Computed values

When the N(O)-N(O) complex in baddeleyite-type hafnium dioxide is calculated with HSE06 hybrid DFT, the binding energy (positive if bound) for (N(O)–N(O))^4+ formed from N(O)^2+ + N(O)^2+ is 3.24 eV, the binding energy (positive if bound) for (N(O)–N(O))^3+ formed from N(O)^+ + N(O)^2+ is 3.72 eV, the binding energy (positive if bound) for (N(O)–N(O))^2+ formed from N(O)^0 + N(O)^2+ is 3.38 eV, the binding energy (positive if bound) for (N(O)–N(O))^+ formed from N(O)^- + N(O)^2+ is 2.45 eV and the binding energy (positive if bound) for (N(O)–N(O))^2- formed from N(O)^- + N(O)^- is -0.24 eV.